| Crystal | Space group | Case | Method | Remark | Result |
|---|---|---|---|---|---|
| Ni2 Rh2 Si4 Y3 | Immm, No. 71 | - | DFT-r2SCAN | - | energy width ΔE of the hyperbolic window 0.00 eV; average interband ε₂ between 800 and 2500 nm 38 |
| Ca2 Mn1 O8 Ta2 | C2/c, No. 15 | - | r²SCAN+U | - | C46 1.7 GPa |
| alpha-Li3BO3 | - | vacant lithium site, reduced coordinates (0.22, 0.02, 0.89), position 4e | DFT-HSE06 | further charges may be stable | (-/0) acceptor level above the valence band 0.69 eV; (-/0) acceptor level below the conduction band 6.58 eV |
| MgCdTe2 | R3m | Cr on Mg's site, in the growth that favours it most | r²SCAN+rVV10 with HSE06 band edges | - | ΔEf(q = +2) with the Fermi energy at the VBM 0.63 eV; ΔEf(q = +1) with the Fermi energy at the VBM 0.39 eV; ΔEf(q = 0) with the Fermi energy at the VBM 0.90 eV; ΔEf(q = -1) with the Fermi energy at the VBM 2.48 eV |
| Ba1 Ca1 Ni1 | P21/m, No. 11 | - | DFT-PBEsol | without LO-TO splitting | ω_max(Γ) 181 cm⁻¹ |
| Ag1 Au3 La4 | Pmm2, No. 25 | - | DFT-r2SCAN | - | ⟨V_Bader⟩(La) 24.4 Å3; ⟨V_Bader⟩(Ag) 29.8 Å3; ⟨V_Bader⟩(Au) 32.1 Å3 |
| ordered InAs0.75Sb0.25 | R3m, No. 160 | -1.5% biaxial strain in (0001), no Poisson relaxation | PET-OMAD-S (machine-learned potential) | without LO-TO splitting | ω_max(Γ) 219 cm⁻¹ |
| Ba1 La1 N1 O1 | R3m, No. 160 | - | DFT-PBEsol | - | lowest q = 0 optical phonon frequency ν_opt (minus sign if imaginary) 52.72 cm⁻¹ |
| antiperovskite Sc3AlC | Pm-3m | holes | r²SCAN with spin–orbit coupling | The undoped crystal's own electrons and holes change the coefficient by 10 μV/K or more up to 10²⁰ per cm³ at 300 K, up to 10²¹ at 600 K and up to 10²¹ at 900 K, and the second set's often at heavier doping and lower temperature too. Those values, of which some even have their sign reversed, hang on the overlap, and on giving electrons and holes the same relaxation time. r2SCAN can close a real gap. HSE06 gives these bands no gap | thermoelectric power (TEP) at 900 K with doping of 1e+18 per cubic centimetre -22 μV K⁻¹; thermoelectric power (TEP) at 900 K with doping of 1e+19 per cubic centimetre -21 μV K⁻¹; thermoelectric power (TEP) at 900 K with doping of 1e+20 per cubic centimetre -10 μV K⁻¹; thermoelectric power (TEP) at 900 K with doping of 1e+21 per cubic centimetre 81 μV K⁻¹ |
| Li1 Se1 Te1 Y1 | P3m1, No. 156 | - | PET-MAD-S 1.6 (machine-learned potential) | without LO-TO splitting | ω_max(Γ) 346 cm⁻¹ |
| bixbyite Y2O3 | - | native oxygen interstitial | PBE0 | - | metastable (-/0) acceptor level above the valence band 2.83 eV; metastable (2-/-) double acceptor level above the valence band 2.04 eV |
| LaIr2 deposited on AlGaN2(0001) | - | - | DFT-r2SCAN | - | interfacial energy σ 1.73 J/m^2 |
| Ca1 Cu1 Ir1 La1 | Amm2, No. 38 | - | DFT-r2SCAN | - | La NQCC (absolute value) 19.2 MHz; highest NQR transition frequency for La 3.83 MHz; EFG tensor eigenvalue Vzz for Cu -4.58 ×10²¹ V/m²; quadrupole asymmetry parameter for copper 0.97; Cu NQCC (absolute value) 24.3 MHz; highest NQR transition frequency for Cu 14.0 MHz |
| Rh1 Sc1 Zn4 | F-43m, No. 216 | +1.2% uniaxial strain parallel to [001] | DFT-r2SCAN | - | lowest q = 0 optical phonon frequency ν_opt (minus sign if imaginary) 96.61 cm⁻¹ |
| Ba2 Cu2 Se5 Th1 | C2/m, No. 12 | - | r²SCAN+rVV10 | - | n(Ba 5p) per atom summed over filled states 6.0; centre of gravity of the occupied Ba 5p states with respect to the top of the valence band -13.06 eV; n(Cu 3d) per atom summed over filled states 9.8; centre of gravity of the occupied Cu 3d states with respect to the top of the valence band -1.96 eV; n(Th 6d) per atom summed over filled states 2.4; n(Th 5f) per atom summed over filled states 0.6 |
| Ba1 Te4 Y2 | Pnma, No. 62 | barium antisite on the yttrium site, 4c site (0.06, 0.25, 0.39), most favorable growth conditions for this defect | r²SCAN+rVV10 with HSE06 band edges | - | ΔEf(q = 0) with the Fermi energy at the VBM 1.38 eV; ΔEf(q = -1) with the Fermi energy at the VBM 1.41 eV |
| Mg2La2Cu2Si3Ge | C2 | on the lattice of Mg2La2Ag2Si3Ge | DFT-r2SCAN | - | lowest q = 0 optical phonon frequency ν_opt (minus sign if imaginary) 73.40 cm⁻¹ |
| Sm(HCO2)3 | R3m | - | DFT-r2SCAN | 4f levels left out | energy above the convex hull 125 meV per atom; D_calc 3.70 g cm⁻³ |
| Ag2 Cu1 Nb1 Te4 | P-42m, No. 111 | - | PET-OMAD-S (machine-learned potential) | - | stiffness matrix element C44 11.93 GPa; ν (Hill average) 0.268; aggregate compressional wave velocity VP 2.567 km s⁻¹; transverse elastic wave velocity in the polycrystal 1.445 km s⁻¹; elastic Debye temperature θD 155.5 K |
| paramelaconite (Cu4O3) | - | - | DFT-PBEsol | - | shear modulus 19 GPa; E 54 GPa |
| As1 Fe1 Ni1 | P4/nmm, No. 129 | - | DFT-r2SCAN | - | EFG tensor eigenvalue Vzz for Fe 3.14 ×10²¹ V/m²; quadrupole asymmetry parameter for iron 0.00; EFG tensor eigenvalue Vzz for Ni -1.62 ×10²¹ V/m²; quadrupole asymmetry parameter for nickel 0.00; Ni NQCC (absolute value) 6.35 MHz; highest NQR transition frequency for Ni 3.17 MHz |
| Cmcm InBr(111) on I41/amd TiO2(101) | - | - | r²SCAN+rVV10 with HSE06 band edges | - | VBM of the film relative to the substrate 3.31 eV; CBM of the film relative to the substrate 1.02 eV |
| Ga5 Ir1 Ti6 | Immm, No. 71 | - | DFT-r2SCAN | - | net magnetic moment μ 0.00 μB per atom |
| O8 Ru2 Sr1 | R-3, No. 148 | - | DFT-r2SCAN | - | rms vibrational amplitude of strontium in the c direction at 298 K 0.145 Å; rms vibrational amplitude of strontium in a direction perpendicular to c at 298 K 0.121 Å; rms vibrational amplitude of ruthenium in the c direction at 298 K 0.141 Å; rms vibrational amplitude of ruthenium in a direction perpendicular to c at 298 K 0.122 Å; rms vibrational amplitude of oxygen in the c direction at 298 K 0.182 Å; rms vibrational amplitude of oxygen in a direction perpendicular to c at 298 K 0.161 Å |
| Ag5Au2 | C2/m | +2% biaxial strain in the (100) plane | PET-OMAD-S (machine-learned potential) | - | E_strain 5.883 meV per atom; average in-plane stress (tensile positive) 2.827 GPa |
| Ti3GaC | Pmmn | - | DFT-r2SCAN | - | mean net atomic charge of Ti from Bader analysis 1.17 e; mean net atomic charge of Ga from Bader analysis -1.45 e; mean net atomic charge of C from Bader analysis -2.05 e |
| C10H13NO6 | P1, No. 1 | - | r²SCAN+rVV10 | - | shear modulus 7.4 GPa; E 19.3 GPa; Poisson's ratio 0.31; D_calc 1.56 g cm⁻³; bulk modulus −V(∂P/∂V) 14.3 GPa; universal anisotropy index A^U 3.7 |
| film of β-PbF2(111) on cubic SrF2(111) | - | - | r²SCAN+rVV10 | - | W_sep 0.913 J/m^2; shortest distance across the interface 2.50 Å; dipole potential step across the interface 0.718 eV |
| Ir(111)/quartz-structured GeO2(0001) interface | - | - | r²SCAN+rVV10 with HSE06 band edges | - | Ec − EF at the interface 0.93 eV |
| MgAl2SnO6 | R3 | - | DFT-r2SCAN | - | C11 399 GPa; C12 151 GPa; C13 101 GPa; C33 342 GPa; C44 108 GPa; C14 20.9 GPa |
| Co2 Ge1 Ni1 Si1 | P-6m2, No. 187 | - | DFT-HSE06 | - | incompressibility 205 GPa |
| Ba1 O5 Pd1 Y2 | P4/mbm, No. 127 | - | DFT-r2SCAN | - | peak center of the strongest Raman line 700 cm⁻¹; percentage contribution of the strongest mode to the total integrated Raman intensity 39; scattering efficiency of the strongest Raman-active phonon 250 ×10⁻⁹ per cm per sr; summed Raman efficiency ΣS_i (all peaks) 630 ×10⁻⁹ per cm per sr; directionally averaged high-frequency permittivity 5.05 |